First-principles data

- MgCu2SnTe4 (I-42m): r²SCAN V/N 30.0 Å3/atom
- Ru5Zn2B4 (Pbam): r²SCAN V/N 10.9 Å3/atom